Calculated properties

r2SCAN gives orthorhombic Pd4Ni in #69 a unit cell volume of 283.1 Å³, a number of formula units Z of 4 and a volume per atom of 14.15 Å³.
PBE predicts that rhombohedral La2AlRu3 in #166 has a unit cell volume (hexagonal axes) of 346.7 Å³ and a number of formula units Z of 3.
r2SCAN predicts that hexagonal ScGaN2 in #186 has a unit cell volume of 93.92 Å³ and a number of formula units Z of 2.
r2SCAN predicts that monoclinic PbBe3TeSSe2 in #8 has a unit cell volume of 347.8 Å³ and a number of formula units Z of 2.